Calculated properties

LiSn2As2 (space group R3m); rev-vdW-DF2; unit cell volume (hexagonal axes): 385.5 Å³; number of atoms in the cell: 15
Zr3NiGe2 (space group Pnma); r2SCAN; unit cell volume (Z = 4): 439.4 Å³
TiMo5 (space group P2/m); EAM (force field); cell volume: 95.55 Å³; number of atoms in the cell: 6
Al2Se3 (space group Cc); r2SCAN; cell volume: 506.0 Å³; number of atoms in the cell: 20
Mg3HfTi5O3N6 (space group C2/m); r2SCAN; conventional cell volume (72 atoms): 703.4 Å³
Ba2InGa4Al3 (space group P-4m2); r2SCAN; unit cell volume (10 atoms): 235.4 Å³
Cs3Hg4 (space group C2/m); r2SCAN+rVV10; unit-cell volume: 583.9 Å³; number of atoms in the cell: 14; volume per atom: 41.71 Å³
rocksalt ZnTe (space group Fm-3m); HSE06; unit cell volume (8 atoms): 188.9 Å³
NaIO3 (space group R3m); LDA; conventional cell volume (hexagonal axes): 233.8 Å³; number of formula units Z: 3
Tl2MgUSe4 (space group P2/m); r2SCAN+rVV10; volume of the unit cell: 220.7 Å³; number of formula units Z: 1
YbNiIn5 (space group P4/mmm); r2SCAN; volume of the conventional unit cell: 155.0 Å³; number of atoms in the cell: 7
GaIrS3 (space group P21/m); r2SCAN+rVV10; unit cell volume (10 atoms): 200.2 Å³